Crystal	Space group	Theory	Result
hexagonal BaAgP	#194	PBEsol	conventional cell volume (Z = 2) 151.0 Å³
orthorhombic CoNiGeSi	#26	MACE-MPA-0 (machine-learned potential)	conventional cell volume 101.0 Å³; number of atoms in the cell 8
tetragonal Al2CS	#122	PET-OMat-S (machine-learned potential)	conventional cell volume (16 atoms) 247.7 Å³
hexagonal AgF	#194	r2SCAN	conventional cell volume 56.68 Å³; number of formula units Z 2
CeNi2GaP	Fmm2	SevenNet-0 (machine-learned potential)	conventional cell volume (20 atoms) 311.2 Å³
tetragonal Cs2TlLaO4	#82	r2SCAN+rVV10	conventional cell volume 368.0 Å³; number of formula units Z 2
trigonal MoWAl2N4	#156	PBEsol	conventional cell volume 176.5 Å³; number of formula units Z 2; volume per atom 11.03 Å³
monoclinic LiYBr4	#10	rev-vdW-DF2	conventional cell volume (6 atoms) 176.2 Å³; volume per atom 29.36 Å³
tetragonal PmTl6In	#123	r2SCAN	conventional cell volume 228.3 Å³; number of formula units Z 1
FrGdHgSe3	Cmcm	r2SCAN+rVV10	conventional cell volume 766.8 Å³; number of atoms in the cell 24; volume per atom 31.95 Å³
cubic AgS3	#229	PBE	conventional cell volume (Z = 2) 140.5 Å³; volume per atom 17.56 Å³
tetragonal W2Ga3	#83	PBEsol	conventional cell volume 150.4 Å³; number of atoms in the cell 10; volume per atom 15.04 Å³
Y2IrO6	P321	r2SCAN	conventional cell volume 364.8 Å³; number of atoms in the cell 27
RaSmCdPSe2	Pnma	r2SCAN+rVV10	conventional cell volume (24 atoms) 680.9 Å³; volume per atom 28.37 Å³
cubic RuTi2	#225	MACE-MPA-0 (machine-learned potential)	conventional cell volume 214.5 Å³; number of atoms in the cell 12
tetragonal Ba2PdPtH6	#139	HSE06	conventional cell volume (20 atoms) 276.0 Å³
tetragonal Ga5P3Sb2	#119	r2SCAN	conventional cell volume 468.7 Å³; number of formula units Z 2; volume per atom 23.43 Å³
tetragonal KHCl2	#140	LDA	conventional cell volume 336.0 Å³; number of atoms in the cell 16; volume per atom 21.00 Å³
MgAu6Zn6	P6/mmm	r2SCAN	conventional cell volume 211.2 Å³; number of atoms in the cell 13; volume per atom 16.25 Å³
La2NiMnO6	Pmma	r2SCAN	conventional cell volume (Z = 2) 231.2 Å³
trigonal ZrP2O6F2	#164	r2SCAN+rVV10	conventional cell volume (11 atoms) 147.3 Å³
monoclinic LiInBr2I2	#10	PBE+D3(BJ)	conventional cell volume 184.9 Å³; number of formula units Z 1
tetragonal MgCdTe2	#115	PBEsol	conventional cell volume (4 atoms) 135.2 Å³
orthorhombic Pa3NpN7	#63	r2SCAN	conventional cell volume 618.2 Å³; number of atoms in the cell 44; volume per atom 14.05 Å³